crystal, space group, theory, remark, result
Al2H3F3, R32, DFT-r2SCAN, -, unit cell volume (hexagonal axes) 233.8 Å³; number of atoms in the cell 24
ThNiP, P213, DFT-r2SCAN, -, unit-cell volume (Z = 4) 221.5 Å³
Cd₅Be₂O₇, "Cc, no. 9", DFT-r2SCAN, -, conventional cell volume (56 atoms) 709.5 Å³; volume per atom 12.67 Å³
Li4Mo5O10, P-1, DFT-r2SCAN, -, volume of the conventional unit cell 186.2 Å³; number of formula units Z 1
La₂Pt₂BiSb, "P4̄m2, no. 115", DFT-r2SCAN, -, cell volume 163.5 Å³; number of formula units Z 1
Fe4InGaN2, P-6m2, DFT-HSE06, doubtful, unit-cell volume 106.7 Å³; number of formula units Z 1
MgNbOsGa, F-43m, PET-MAD-S 1.6+D3(BJ) (machine-learned potential), -, unit-cell volume (16 atoms) 243.5 Å³; volume per atom 15.22 Å³
InGaN₂, "Cm, no. 8", DFT-PBEsol, -, volume of the unit cell (16 atoms) 213.2 Å³
K2YBiSeS3, Pm, PET-OMat-S (machine-learned potential), -, unit-cell volume 223.1 Å³; number of atoms in the cell 8; volume per atom 27.89 Å³
SnGe, "Cm, no. 8", DFT-HSE06, -, unit cell volume 219.4 Å³; number of formula units Z 4
chalcopyrite ZnGeSb₂, -, DFT-PBE, -, volume of the unit cell (16 atoms) 473.3 Å³
TlRbLa₂O₄, "P6̄m2, no. 187", DFT-r2SCAN, -, conventional cell volume (Z = 1) 155.7 Å³
rocksalt holmium monoselenide, "Fm3̄m, no. 225", DFT-r2SCAN, -, volume of the unit cell (8 atoms) 185.1 Å³; volume per atom 23.14 Å³
AuScGa₂, "Fm3̄m, no. 225", DFT-r2SCAN, -, unit cell volume (16 atoms) 278.8 Å³
Cu₂SiO₄, "P4₂/nnm, no. 134", r²SCAN+U, -, unit cell volume (14 atoms) 155.3 Å³
Bi₂In₂Sb₂Se₉, "C2/m, no. 12", PET-OMat-S+D3(BJ) (machine-learned potential), -, volume of the unit cell (30 atoms) 797.0 Å³; volume per atom 26.57 Å³
K₂NaLiZn₂Te₄, "C222, no. 21", DFT (LDA), -, volume of the unit cell 551.6 Å³; number of atoms in the cell 20; volume per atom 27.58 Å³
SnSiGe₂Se₈, "C2, no. 5", DFT-PBEsol, -, cell volume 661.9 Å³; number of formula units Z 2
wurtzite aluminum phosphide, "P6₃mc, no. 186", WC, -, cell volume (Z = 2) 81.96 Å³
Zn2Sn3O8, P63mc, DFT-r2SCAN, -, volume of the unit cell 314.9 Å³; number of formula units Z 2
C₁₄H₈Se₂, "P2₁/c, no. 14", r²SCAN+D3(BJ), -, conventional cell volume 551.2 Å³; number of formula units Z 2; volume per atom 11.48 Å³
Ta₃Nb₃Sn₂, "Amm2, no. 38", DFT-r2SCAN, -, cell volume V (16 atoms) 298.6 Å³
Ag₈Mg₁₅Al₈GeTe₃₂, "I4̄, no. 82", DFT-r2SCAN, -, unit cell volume (Z = 2) 4147 Å³
GaAl₃P₂As₂, "Amm2, no. 38", PBEsol+D3, -, cell volume (16 atoms) 342.4 Å³
Ni₄GeSi₃, "Pm, no. 6", DFT-PBEsol, -, unit cell volume 97.12 Å³; number of formula units Z 1
Mg₃B₂N₄, "I4̄, no. 82", DFT-r2SCAN, -, cell volume 459.0 Å³; number of atoms in the cell 36
Ca2BeSiF2, P63/mmc, DFT-r2SCAN, -, cell volume V (Z = 2) 195.7 Å³; volume per atom 16.31 Å³
TiBiFe₂O₆, "R3, no. 146", SevenNet-l3i5 (machine-learned potential), -, "cell volume (hexagonal axes, 30 atoms) 365.9 Å³"
zincblende gallium arsenide, -, DFT-HSE06, -, unit cell volume (8 atoms) 182.8 Å³
MoSi2-type Ti₂Zn, -, DFT-PBE, -, unit cell volume 97.92 Å³; number of formula units Z 2
La2Mo2Al2C, C2/m, MACE-MPA-0 (machine-learned potential), -, conventional cell volume 282.5 Å³; number of atoms in the cell 14
Cu4SSeTe2, P3m1, DFT-r2SCAN, -, cell volume V 172.0 Å³; number of formula units Z 1; volume per atom 21.50 Å³